Calculated properties

- CuBe2 (space group Fd-3m): DFT-PBE magnetic moment per formula unit 0.00 μB
- YAc3Te6 (space group R-3c): r2SCAN+D4 magnetic moment 0.00 μB/formula unit
- BaFe2P2 (space group I4/mmm): DFT-PBE net moment 0.00 μB/formula unit
- Y2TcSi2 (space group C2/m): DFT-r2SCAN total magnetization per formula unit 0.00 Bohr magnetons
- LiGeSbTe3 (space group Cm): r2SCAN+rVV10 net moment 0.00 μB/formula unit
- BaMgNiF6 (space group P-31c): r2SCAN+U total spin moment per formula unit 2.00 μB
- RbSb (space group P212121): r2SCAN+rVV10 magnetic moment 0.00 μB/formula unit
- Ca2GdO3 (space group P-3m1): PBEsol+SOC (remark: not the ground state) magnetic moment 6.87 μB per formula unit